Simulation summary

Compound & Space group & System & Method & Result \\
\hline
MnCu3Se4 & I-42m, No. 121 & - & r²SCAN & phonon free energy F_ph(50 K) 26 meV atom⁻¹; phonon free energy F_ph(100 K) 20 meV atom⁻¹; phonon free energy F_ph(200 K) -4 meV atom⁻¹; phonon free energy F_ph(298 K) -40 meV atom⁻¹; phonon free energy F_ph(600 K) -191 meV atom⁻¹; phonon free energy F_ph(1000 K) -452 meV atom⁻¹ \\
TiGd4O4Se4 & C2/m, No. 12 & - & r²SCAN & hole effective mass along [010] 0.77 m0; hole effective mass at 5° from the normal to the bc plane 0.86 m0; m_h at 5° to [001] 4.6 m0 \\
Ba2H3Br & P-3m1, No. 164 & p-type conduction & r2SCAN with spin–orbit coupling & peak relaxation-time-normalized power factor at 300 K 7.2 ×10¹⁰ W/(m K² s); peak relaxation-time-normalized power factor at 600 K 14 ×10¹⁰ W/(m K² s); peak relaxation-time-normalized power factor at 900 K 20 ×10¹⁰ W/(m K² s) \\
P-3m1 CaZn2As2(0001) on P63/mmc BN(0001) & - & - & r2SCAN+rVV10 & interface separation energy 0.370 J/m^2; shortest interfacial contact distance 3.18 Å; dipole potential step across the interface 0.642 eV \\